Simulation summary

| compound | space group | system | theory | result |
|---|---|---|---|---|
| AgGe<sub>2</sub>AsSe<sub>6</sub> | C2/c | - | r2SCAN+rVV10 | average on-site force constant of Ag 64 N/m; average on-site force constant of Ge 182 N/m; average on-site force constant of As 114 N/m; average on-site force constant of Se 111 N/m |
| Cr<sub>3</sub>KSe<sub>3</sub> | P6<sub>3</sub>/m | - | DFT (r2SCAN) | hull distance 8 meV/atom; E<sub>coh</sub> per atom 3.55 eV/atom; mass per unit volume 4.44 g/cc |
| PtFeCa<sub>2</sub>O<sub>6</sub> | C2/m | - | r2SCAN+U | volume 11 Å³ per atom |
| TaNaN<sub>2</sub> | R-3m | - | hybrid DFT (HSE06) | magnetic moment per atom 0.0 μ_B/atom |
| WFr<sub>3</sub>F<sub>7</sub> | P4/mbm | - | r2SCAN+U | W spin moment magnitude (with SOC) 0.89 μ_B; net μ<sub>spin</sub> (SOC) 1.93 μB per formula unit |
| Cr<sub>2</sub>GaRbO<sub>8</sub> | C2/m | - | DFT (r2SCAN) | Pugh ratio (K/G) 1.54; speed of sound (longitudinal) 4.14 km/s; sound velocity v<sub>T</sub> (shear mode) 2.44 km/s; Debye-averaged speed of sound 2.70 km/s; Debye temp. 322 K; minimum lattice thermal conductivity κ<sub>min</sub> 0.80 W/m·K |
| AuPt<sub>2</sub>S<sub>4</sub> | P2/m | - | hybrid DFT (HSE06) | calculated energy band gap 0.9 eV |
| Hf2Ge | I4/mcm | - | DFT (r2SCAN) | R(450 nm) 44 %; R(550 nm) 44 %; R(633 nm) 47 %; R(650 nm) 47 % |
| C<sub>17</sub>H<sub>13</sub>ClN<sub>4</sub>O | P-1 | - | hybrid DFT (HSE06) | calculated minimum vertical gap between the valence and conduction bands 2.77 eV; calculated band-gap energy (incl. SOC) 2.73 eV |
| Al<sub>2</sub>Au<sub>3</sub>La | Cmcm | - | DFT (r2SCAN) | compression modulus 96 GPa |
| TaRuRhCu | F-43m | - | DFT (r2SCAN) | imaginary part of the dielectric constant due to interband transitions at 0.5 eV 76; imaginary part of the dielectric constant due to interband transitions at 0.75 eV 49; imaginary part of the dielectric constant due to interband transitions at 1 eV 13; imaginary part of the dielectric constant due to interband transitions at 1.25 eV 29; imaginary part of the dielectric constant due to interband transitions at 1.5 eV 32; imaginary part of the dielectric constant due to interband transitions at 2 eV 20 |
| B8 barium oxide | - | n-type carriers | r2SCAN+SOC | (S²σ/τ)_max at T = 300 K 10 ×10¹⁰ W/(m K² s); (S²σ/τ)_max at T = 600 K 29 ×10¹⁰ W/(m K² s); (S²σ/τ)_max at T = 900 K 54 ×10¹⁰ W/(m K² s) |